First-principles data

Boltzmann equation in the hybrid HSE06 predicts that AlCd$_{2}$AgS$_{4}$ [I$\bar{4}$2m, no. 121] has a proportion of lattice thermal conductivity due to interband phonon tunnelling at 300 K (Boltzmann transport, HSE06) of 3.19 %, a ratio of κ$_{L}$ along the most conductive direction to that along the least conductive at 300 K (Boltzmann transport, HSE06) of 1.05, a smallest eigenvalue of κ$_{lat}$ (HSE06, phonon BTE, T = 300 K) of 2.73 W/mK, a mean ratio of phonon linewidth to phonon frequency at 300 K from the Boltzmann equation with HSE06 force constants of 2.52 %, an average lattice thermal conductivity at 300 K from the Boltzmann transport equation (HSE06) of 2.82 W/mK and a κ$_{l}$,avg (HSE06, T = 300 K, grain size 20 nm) of 0.805 W/mK.
Boltzmann equation in the hybrid HSE06 gives CuK$_{2}$P [Cmcm, no. 63] a proportion of lattice thermal conductivity due to interband phonon tunnelling at 300 K (Boltzmann transport, HSE06) of 10.41 %, a ratio of κ$_{L}$ along the most conductive direction to that along the least conductive at 300 K (Boltzmann transport, HSE06) of 1.39, a smallest eigenvalue of κ$_{lat}$ (HSE06, phonon BTE, T = 300 K) of 1.43 W/mK, a mean ratio of phonon linewidth to phonon frequency at 300 K from the Boltzmann equation with HSE06 force constants of 3.15 % and an orientation-averaged phonon thermal conductivity at 300 K calculated with the HSE06 hybrid functional of 1.66 W/mK.